{"formula": "Nb5Si2As", "sg": "I4/mcm, tetragonal", "xc": "DFT (r2SCAN)", "states at the Fermi level [per eV per atom]": 0.50}
{"formula": "TaTiSe4", "sg": "P2/m, monoclinic", "xc": "r²SCAN+rVV10", "states at the Fermi level [per eV per atom]": 0.38}
{"formula": "Al8HfY3", "sg": "P3m1, trigonal", "xc": "DFT (r2SCAN)", "states at the Fermi level [per eV per atom]": 0.43}
{"formula": "Ni2Sc2Si", "sg": "C2/c, monoclinic", "xc": "DFT (r2SCAN)", "states at the Fermi level [per eV per atom]": 0.60}
{"formula": "ZrAt2Cl", "sg": "Cmcm", "xc": "r²SCAN+rVV10", "states at the Fermi level [per eV per atom]": 0.22}
{"formula": "Ti2NiP5", "sg": "Pnma", "xc": "DFT (r2SCAN)", "states at the Fermi level [per eV per atom]": 0.24}
{"formula": "Sn2AuPtLa", "sg": "P2_1/m, monoclinic", "xc": "DFT (r2SCAN)", "states at the Fermi level [per eV per atom]": 0.34}
{"formula": "HfNiZn5", "sg": "P4/mmm", "xc": "DFT (r2SCAN)", "states at the Fermi level [per eV per atom]": 0.35}
{"formula": "Zn6Eu11Sb12", "sg": "C2/m, monoclinic", "xc": "r²SCAN+rVV10", "states at the Fermi level [per eV per atom]": 0.17}
{"formula": "Ag6Sc2Y", "sg": "C2/m, monoclinic", "xc": "DFT (r2SCAN)", "states at the Fermi level [per eV per atom]": 0.45}
{"formula": "LaIr2Ge2", "sg": "P4/nmm", "xc": "DFT (r2SCAN)", "states at the Fermi level [per eV per atom]": 0.52}
{"formula": "TaNb5W2", "sg": "I4/mmm", "xc": "DFT (r2SCAN)", "states at the Fermi level [per eV per atom]": 1.07}
{"formula": "BiSnIn14", "sg": "P4/mmm, tetragonal", "xc": "DFT (r2SCAN)", "states at the Fermi level [per eV per atom]": 0.44}
{"formula": "Zn4Ag8Ca", "sg": "I4/mmm, tetragonal", "xc": "DFT (r2SCAN)", "states at the Fermi level [per eV per atom]": 0.33}
{"formula": "FeNbTe2", "sg": "Pmna", "xc": "r²SCAN+rVV10", "states at the Fermi level [per eV per atom]": 0.37}
{"formula": "FeWB2", "sg": "Amm2, orthorhombic", "xc": "DFT (r2SCAN)", "states at the Fermi level [per eV per atom]": 0.41}
{"formula": "MnGdSi", "sg": "P4/nmm, tetragonal", "xc": "DFT (r2SCAN)", "states at the Fermi level [per eV per atom]": 0.37}
{"formula": "Hf4NiP", "sg": "P4/mcc", "xc": "DFT (r2SCAN)", "states at the Fermi level [per eV per atom]": 0.74}
{"formula": "Sn3IrRh2Sc3", "sg": "P-62m, hexagonal", "xc": "DFT (r2SCAN)", "states at the Fermi level [per eV per atom]": 0.60}
{"formula": "Cr4MnCuSe8", "sg": "F-43m, cubic", "xc": "DFT (r2SCAN)", "states at the Fermi level [per eV per atom]": 0.27}
{"formula": "Sn2Ag2ScLa", "sg": "P3m1, trigonal", "xc": "DFT (r2SCAN)", "states at the Fermi level [per eV per atom]": 0.18}
{"formula": "Ir4FeTi5", "sg": "P4/mmm, tetragonal", "xc": "DFT (r2SCAN)", "states at the Fermi level [per eV per atom]": 0.77}
{"formula": "Pd2LaSrGe4", "sg": "Amm2, orthorhombic", "xc": "DFT (r2SCAN)", "states at the Fermi level [per eV per atom]": 0.38}
{"formula": "AuSc2Si2", "sg": "P4/mbm, tetragonal", "xc": "DFT (r2SCAN)", "states at the Fermi level [per eV per atom]": 0.47}
{"formula": "TiNb3V", "sg": "P21/m", "xc": "DFT (r2SCAN)", "states at the Fermi level [per eV per atom]": 1.10}
{"formula": "Cu2Ru2La3Ge4", "sg": "Immm, orthorhombic", "xc": "DFT (r2SCAN)", "states at the Fermi level [per eV per atom]": 0.45}
{"formula": "Ni7NbAs2", "sg": "I4/mmm, tetragonal", "xc": "DFT (r2SCAN)", "states at the Fermi level [per eV per atom]": 0.46}
{"formula": "LaSc5Zn4", "sg": "P4/mmm", "xc": "DFT (r2SCAN)", "states at the Fermi level [per eV per atom]": 0.89}
{"formula": "CrMoW2", "sg": "P4/mmm, tetragonal", "xc": "DFT (r2SCAN)", "states at the Fermi level [per eV per atom]": 0.51}
{"formula": "Sc4MoAl3", "sg": "I4/mmm", "xc": "DFT (r2SCAN)", "states at the Fermi level [per eV per atom]": 0.39}
{"formula": "Zr5SiSb3", "sg": "P6_3/mcm, hexagonal", "xc": "DFT (r2SCAN)", "states at the Fermi level [per eV per atom]": 0.42}
{"formula": "Sr2RhPtSn4", "sg": "Amm2", "xc": "DFT (r2SCAN)", "states at the Fermi level [per eV per atom]": 0.37}